Calculated properties

## BaYAgSe3 (Cmcm, no. 63)
HSE06 + SOC results
undoped a-axis Seebeck coefficient at 900 K: -339 μV/K
undoped thermopower at 900 K with ∇T along b: -186 μV/K
thermopower S (undoped, c direction, 900 K): 274 μV/K

## Cu3AsS4 (Pmn21, no. 31), substitutional iodine impurity at the sulfur site (I_S) (site 2 of 3), 1 in 16
HSE06 results
remark: doubtful: it includes the strain energy of another functional's geometry
energy of substitution: 1.87 eV

## PbCuO2Cl (Cmcm, no. 63)
r2SCAN shifted to the HSE06 gap results
calculated excess of the optical onset over the energy gap: 0.20 eV
direct absorption onset at α = 10 μm⁻¹: 2.04 eV
direct-transition absorption coefficient α(589 nm): 11 per μm
limiting efficiency of a 0.5-micrometre-thick solar cell based on the direct absorption spectrum: 19.6 %

## SrZn4Ga2 (Cmmm, no. 65)
r2SCAN results
Zn 3d electron count per atom (filled states): 10
barycentre of the filled part of the Zn 3d band referenced to the Fermi energy: -7.74 eV
Ga 4s electron count per atom (filled states): 1.5
barycentre of the filled part of the Ga 4s band referenced to the Fermi energy: -6.68 eV
Ga 4p electron count per atom (filled states): 3.2
barycentre of the filled part of the Ga 4p band referenced to the Fermi energy: -2.83 eV

## Sr3Ga4O9 (P-1, no. 2), at 600 K
r2SCAN results
percentage ratio of third-order to harmonic forces under classical thermal sampling: 25
4ph percentage of the scattering rate of heat-carrying modes: 26
100 × κ_C/(κ_P + κ_C): 44

## Cs2KSr2Cl7 (I4/mmm, no. 139)
r2SCAN+rVV10 shifted to the HSE06 gap results
long-wavelength limit of the optical refractive index n_∞: 1.58
ε_∞: 2.49
index of refraction n for 589 nm light: 1.60
static electronic birefringence: 0.006
birefringence Δn at 589 nm: 0.006
ν_d: 46

## Nb4BeSi (P4/mcc, no. 124)
r2SCAN results
enthalpy of formation: -0.41 eV per atom

## BaMn(CO3)2 (R-3)
r2SCAN+U shifted to the HSE06 gap results
ordinary-ray index of refraction at a wavelength of 589 nm: 1.77
RI at 589 nm (along c): 1.59